Simulation summary

We ran r2SCAN on the (10-10) facet of hexagonal strontium digallide (SrGa2) (P6/mmm) (half a plane of Sr termination above Ga) and found that its surface energy is 1.13 J/m². When monoclinic Pb2SrO2I2 (C2/m) (+2% biaxial strain in the (001) plane) is calculated with rVV10, the energy relative to the unstrained cell is 4.305 meV/atom and the mean in-plane stress, positive in tension is 1.185 GPa. We ran r2SCAN on orthorhombic PtNi4Y (Cmmm) and found that its mean Bader charge (Y) is 1.81 e, its mean Bader charge (Ni) is -0.18 e and its mean Bader charge (Pt) is -1.08 e. We ran r²SCAN+rVV10 on tetragonal Bi4O4ICl3 (P4mm) and found that its electron density of states mass is 0.47 m_e, its effective density of conduction states at 300 K is 8e+18 per cm³, its distance to the next conduction band is 0.18 eV, its hole mass is 0.75 m_e, its hole density of states mass is 2.4 m_e and its effective density of valence states at 300 K is 9.1e+19 per cm³. We ran r2SCAN on tetragonal Co2MgSi (P4/mmm) and found that its width of hyperbolic range is 0.00 eV and its mean interband ε2 from 800 to 2500 nm is 24. We ran r²SCAN+SOC on zinc-blende gallium arsenide (F-43m) (remark: The undoped crystal's own electrons and holes change the coefficient by 10 μV/K or more up to 10¹⁸ per cm³ at 900 K, and the second set's often at heavier doping and lower temperature too. Those values hang on the gap, and on giving electrons and holes the same relaxation time. r2SCAN usually makes a gap too narrow. HSE06 gives these bands a gap of 1.26 eV) and found that its undoped carriers of each sign (600 K) is 1.6e+15 per cm³ and its undoped carriers of each sign (900 K) is 5.9e+16 per cm³. We ran r²SCAN+D3(BJ) on a 2D sheet of hexagonal Ga2TeSe (P63mc) (1 layer) and found that its hole mass (harmonic mean over directions) is 0.202 m_e. When rhombohedral PrKO2 (R-3m) is calculated with HSE06, the computed band gap is 0.00 eV. When rhombohedral InLiNa2Br6 (R3) is calculated with PBEsol, the volume is 29.4 Å³ per atom. When Sb2(SO4)3 (P21/c) is calculated with r2SCAN, the electron density of states mass is 2.8 m_e, the effective density of conduction states at 300 K is 1.2e+20 per cm³, the distance to the next conduction band is 0.00 eV, the hole mass is 3.6 m_e, the hole density of states mass is 6.9 m_e and the effective density of valence states at 300 K is 4.5e+20 per cm³. We ran r²SCAN+rVV10 on Cu(100) deposited on TaP(001), fit 3 and found that its shortest distance across is 2.47 Å and its contact potential is 0.0977 eV. When ScAg2Sb (P4/mmm) is calculated with r2SCAN, the plasma frequency is 3.97 eV, the rms Fermi velocity is 6.62 ×10⁵ m/s, the resistivity times mean free path is 22.1 ×10⁻¹⁶ Ω m², the lowest plasma frequency is 2.62 eV, the highest plasma frequency is 4.49 eV and the resistivity times mean free path along best axis is 18.1 ×10⁻¹⁶ Ω m².